DFT results

Task: estimate the r²SCAN+rVV10 result for the fcc Al(100)/tetragonal Cu₂CdSiTe₄(001) interface.
Answer: shortest nearest-neighbor distance across the interface 2.52 Å and interfacial dipole shift 0.0131 eV

Q: What does DFT-r2SCAN give for RuSc₄Zn₃ [P4/mmm]?
A: The unscreened Drude ħω_p is 4.71 eV, the lowest principal unscreened plasma frequency is 4.65 eV, the lowest plasmon energy ħω_pl is 13.29 eV, the solar absorptance of an opaque sample is 47 %, the luminous transmittance T_lum for a 10 nm thin film is 31 % and the width of the photon-energy range with hyperbolic dispersion is 0.00 eV.

Task: estimate the HSE06 + SOC result for conduction-band electrons in anti-Ruddlesden-Popper OP₂Sr₄ [I4/mmm].
Answer: maximum PF/τ at room temperature 2.7 ×10¹⁰ W/(m K² s), maximum PF/τ at 600 K 7.1 ×10¹⁰ W/(m K² s) and maximum PF/τ at 900 K 12 ×10¹⁰ W/(m K² s)

Task: estimate the DFT-r2SCAN result for Ge₆Rh₇Zr₄ [Im-3m].
Answer: L* value 79, a* value -5, CIELAB b* 3 and C*ab 6

Q: What does r²SCAN with HSE06 band edges give for Si on Cu's site in monoclinic Cu2SiS3 [Cc] (site 4a at 0 0.09 0) (remark: further charges may be stable)?
A: The (1+/3+) transition level above the valence band is 0.36 eV, the (1+/3+) transition level below the conduction band is 2.09 eV, the (1−/1+) transition level above the valence band is 1.44 eV and the (1−/1+) transition level below the conduction band is 1.02 eV.

Task: estimate the DFT-HSE06 result for C₁₀HgMn₂O₁₀ [P-1] (at 3 GPa).
Answer: calculated energy band gap 3.8 eV

Task: estimate the r²SCAN+rVV10 result for Bi₃In₂K [P-42₁m].
Answer: ρ_calc 7.48 g/cm^3, energy above the convex hull of competing phases 9 meV per atom, cohesive energy 2.52 eV per atom and DOS at the Fermi level 0.07 per eV per atom

Task: estimate the r²SCAN+rVV10 result for Fe₁₂Zr [Immm].
Answer: near-Fermi-level density of states (DOS, window half-width ≈ 0.4 eV) 0.579 states/eV per atom, spin polarization P close to the Fermi level -40.57 % and highest spin magnetic moment among all atomic sites 2.884 Bohr magnetons

Q: What does r²SCAN+rVV10 with HSE06 band edges give for a selenium interstitial (Seᵢ) in bismuth selenide [C2/m] (in the growth that favours it most) (remark: further charges may be stable)?
A: The E_form at the VBM (q = 0) is 1.27 eV, the E_form at the VBM (q = -1) is 2.36 eV and the E_form at the VBM (q = -2) is 2.51 eV.

Task: estimate the DFT-r2SCAN result for MnS₆Sn₃ [P2₁/m].
Answer: incompressibility 44 GPa

Task: estimate the DFT-r2SCAN result for Cs2NaNF6 [Fm-3m] (at 9 GPa).
Answer: calculated energy band gap 3.3 eV

Task: estimate the MS2 result for Ca8Rh [Fm-3m] (remark: doubtful).
Answer: near-Fermi-level density of states (DOS, window half-width ≈ 0.2 eV) 0.760 states/eV per atom

Task: estimate the r²SCAN+rVV10 result for ML HfS₂ in contact with Ti₃C₂Cl₂.
Answer: ideal work of separation (unrelaxed) 0.244 J/m², interlayer distance 3.32 Å, contact work function 4.523 eV and vacuum level shift on adding the 2D layer 0.614 eV

Task: estimate the DFT-PBEsol result for AlRe₂ [I4/mmm].
Answer: formation energy per atom -0.2 eV per atom

Q: What does DFT-r2SCAN give for La₆Mg₅Y [Cmmm]?
A: The incompressibility is 33 GPa.

Task: estimate the r²SCAN+rVV10 result for C₁₁H₁₁CaNO₇ [P-1].
Answer: stiffness coefficient c11 39.9 GPa, stiffness coefficient c12 16.0 GPa, stiffness coefficient c13 12.7 GPa, stiffness coefficient c22 63.0 GPa, stiffness coefficient c23 13.0 GPa and stiffness coefficient c33 25.3 GPa

Task: estimate the DFT-r2SCAN result for Mn₅Ti₄V [P4/mmm].
Answer: real part of the dielectric constant at a wavelength of 633 nm 3.9 and imaginary part of the dielectric function at 633 nm 17

Q: What does DFT-r2SCAN give for nickel carbodiimide [P6₃/mmc]?
A: The max. phonon frequency is 2174 cm^-1, the zone-center wavenumber νLO of the highest longitudinal mode is 2174 cm^-1, the centroid of the phonon DOS is 568 cm^-1, the Debye temperature from the mean phonon frequency is 1089 K, the largest phonon band gap is 688 cm^-1 and the ZPE is 105.6 meV per atom.

Task: estimate the r²SCAN+rVV10 result for I₃NPu₂ [C2/m].
Answer: in-plane hole mass 27 mₑ, hole density-of-states effective mass 10 mₑ, effective density of states at the valence band edge at room temperature 8.1e+20 cm⁻³, splitting between the top valence band and the next same-spin band 0.00 eV and magnitude of the VBM offset between spin channels 1.27 eV

Q: What does PET-OMat-S (machine-learned potential) give for hafnium at the zirconium position (HfZr) (site 1 of 2) in C₅TiZr₄ [C2/m] (1 in 12)?
A: The substitutional energy is -0.2 eV.

Q: What does r²SCAN+rVV10 give for PSSb₂Y₄ [P2/m]?
A: The real part of the dielectric constant at a wavelength of 633 nm is 7.2 and the imaginary part of the dielectric function at 633 nm is 8.3.

Q: What does DFT-r2SCAN give for AuBa₂Pt₂ [Immm]?
A: The electronic density of states at the Fermi level N(EF) is 0.33 per eV per atom.

Task: estimate the DFT-HSE06 result for silicon at the boron position (SiB) in YAB (YAB) (site 9e at 0.56 0 0.5) (remark: further charges may be stable).
Answer: (1−/1+) transition level above the valence band 5.34 eV and (1−/1+) transition level below the conduction band 2.03 eV

Q: What does GLLB-SC give for BeCuGaSe3 [Cc] (-1% biaxial strain in the (001) plane)?
A: The calculated Eg (direct) is 2.239 eV.

Task: estimate the DFT-r2SCAN result for ScNiAl [Cmcm].
Answer: ρ_calc 4.71 g/cm^3, energy above the convex hull of competing phases 24 meV per atom, cohesive energy 4.71 eV per atom and DOS at the Fermi level 0.60 per eV per atom

Task: estimate the DFT-r2SCAN result for Fe₂InPd₉ [P4/mmm].
Answer: electronic density of states at the Fermi level N(EF) 0.53 per eV per atom

Task: estimate the DFT-r2SCAN result for Ag2CdSiS4 [Pmn21].
Answer: rms displacement of Cd along one axis at 0 K 4.8 pm and rms displacement of Cd along one axis at room temperature 14.2 pm

Task: estimate the PBEsol+DMFT at 600 K with a fixed double counting result for AlCr₄CuS₈ [F-43m].
Answer: percentage of magnetic-ion-derived states at the poorer edge of the DMFT gap Eg, reported as 0 if Eg is zero or set by a wide band 30 %

Task: estimate the rev-vdW-DF2 result for a neutral missing aluminum atom (VAl) (next to 4 Al, 4 Ir and 4 Pt) in Al₃IrPt₂ [I4/mmm] (24-atom cell, from the pure elements) (remark: doubtful: it includes the strain energy of another functional's geometry).
Answer: defect formation enthalpy ΔHf 1.8 eV

Task: estimate the r²SCAN shifted to the HSE06 gap result for GeP₂Sr [C2/c].
Answer: principal refractive index at 589 nm (axis nearly normal to the ab plane) 3.32, refractive index for 589 nm light polarised parallel to the b-axis 3.51 and principal refractive index at 589 nm (5° from a) 3.52

Task: estimate the r²SCAN+U shifted to the HSE06 gap result for MnSnRuO6 [P42nm].
Answer: calculated absorption onset energy minus bandgap 0.12 eV, photon energy at which the direct absorption coefficient reaches 10 μm⁻¹ 2.08 eV, α_direct at λ = 589 nm 14 per μm and ideal solar cell efficiency for a 0.5 μm thick absorber with direct absorption only 27.8 %

Task: estimate the r²SCAN+rVV10 result for K₃PaS₆Sn₂ [C2/m].
Answer: volume per atom 27 Å3/atom